Computed values

## Nb2O5 (space group Pmm2)
SevenNet-0 (machine-learned potential) results
volume of the conventional unit cell: 182.6 Å³
number of atoms in the cell: 14

## Cd1 Li2 Mg3 Sc2 Te8 (space group C2, #5)
PET-OMat-S (machine-learned potential) results
volume of the conventional unit cell: 1105 Å³
number of atoms in the cell: 32

## Au4 Pt1 (space group Immm, #71)
vdW-DF-cx results
volume of the conventional unit cell: 170.1 Å³
number of formula units Z: 2
volume per atom: 17.01 Å³

## Ta2 V3 W1 (space group R-3m, #166)
OFR2 results
volume of the conventional unit cell (hexagonal axes, 18 atoms): 275.7 Å³

## Ag1 Mg4 Ni3 (space group Cmmm, #65)
DFT-PBE results
volume of the conventional unit cell: 245.4 Å³
number of atoms in the cell: 16
volume per atom: 15.34 Å³

## Co4 Fe1 Ti3 (space group Im-3m, #229)
DFT (LDA) results
remark: doubtful
volume of the conventional unit cell: 186.1 Å³
number of formula units Z: 2

## Mg3Ag6Ga (space group P21/m)
DFT-r2SCAN results
volume of the conventional unit cell: 350.8 Å³
number of atoms in the cell: 20

## silver tetraiodocadmate (Ag2CdI4) (space group P-42m, #111)
GFN1-xTB (tight binding) results
volume of the conventional unit cell (7 atoms): 268.5 Å³

## Bi1 Co1 In1 Ni3 (space group P-6m2, #187)
DFT-r2SCAN results
volume of the conventional unit cell (6 atoms): 85.11 Å³

## Al1 B6 N6 Sb1 (space group Fmm2, #42)
DFT (LDA) results
volume of the conventional unit cell: 618.4 Å³
number of atoms in the cell: 56

## Pb2TiNbO6 (space group P4/mmm)
PET-OMat-S (machine-learned potential) results
volume of the conventional unit cell (10 atoms): 132.7 Å³

## LaHg3Si (space group Fmm2)
DFT-PBEsol results
volume of the conventional unit cell (Z = 4): 456.2 Å³